DFT results

BaCa2MgSi2O8 in P-3m1
functional: r2SCAN
cell volume (Z = 1): 173.2 Å³

CaPd2SiP in I4mm
functional: PBEsol
volume of the conventional unit cell: 165.7 Å³
number of atoms in the cell: 10
volume per atom: 16.57 Å³

HfNbTi2C4 in Cmmm
functional: r2SCAN+SOC
unit cell volume (16 atoms): 176.7 Å³

fluorite-type MgF2 in Fm-3m
functional: GAM
unit cell volume: 124.7 Å³
number of atoms in the cell: 12

LiNbF3 in R-3c
functional: PBEsol
cell volume V (hexagonal axes, 30 atoms): 336.4 Å³

Ti3Mn in Pm-3n
functional: PBEsol
conventional cell volume (Z = 2): 118.7 Å³

CdZn2O3 in C2
functional: MACE-MPA-0 (machine-learned potential)
unit-cell volume: 330.9 Å³
number of formula units Z: 4
volume per atom: 13.79 Å³

Cu2Al2SSe3 in C2
functional: PET-OMAD-S+D3(BJ) (machine-learned potential)
conventional cell volume (16 atoms): 316.5 Å³

MgCd5S4Te2 in P1
functional: PBEsol
volume of the conventional unit cell: 326.1 Å³
number of formula units Z: 1

Cs2NaLiTe2 in P-4m2
functional: TM
unit cell volume: 222.0 Å³
number of formula units Z: 1
volume per atom: 36.99 Å³

TaNb3 in Fm-3m
functional: r2SCAN
unit-cell volume (16 atoms): 288.3 Å³

Na2CdSiO4 in I-4
functional: r2SCAN
unit cell volume: 218.7 Å³
number of atoms in the cell: 16

Ti2TaNbC4 in Cm
functional: PBEsol
cell volume V: 167.7 Å³
number of formula units Z: 2

InAlPSb in R3m
functional: r2SCAN
unit cell volume (hexagonal axes, 24 atoms): 658.5 Å³

ScGaF6 in R-3
functional: HSE06
cell volume (hexagonal axes): 351.9 Å³
number of atoms in the cell: 24

FrLi2P in Pmmn
functional: r2SCAN+rVV10
cell volume (8 atoms): 203.0 Å³

Cu in Fm-3m
functional: PBEsol
conventional cell volume: 45.84 Å³
number of atoms in the cell: 4

LaAu in P63/mmc
functional: r2SCAN
unit cell volume (Z = 2): 121.5 Å³

Cs2Cd3Te4 in Pnma
functional: r2SCAN+rVV10
cell volume (36 atoms): 1378 Å³

BaNiGe2 in R-3m
functional: MACE-MPA-0 (machine-learned potential)
cell volume (hexagonal axes, Z = 3): 269.7 Å³

Ba2MgAu3Sn4 in P-4m2
functional: r2SCAN
unit cell volume: 267.3 Å³
number of atoms in the cell: 10

Ho2Pd2Pb in P4/mbm
functional: r2SCAN
unit cell volume: 219.0 Å³
number of formula units Z: 2

Hf3ZrS8 in P-42m
functional: AM05
unit cell volume: 237.0 Å³
number of formula units Z: 1

Ag2TeO3 in P21/c
functional: r2SCAN+rVV10
unit cell volume: 352.6 Å³
number of formula units Z: 4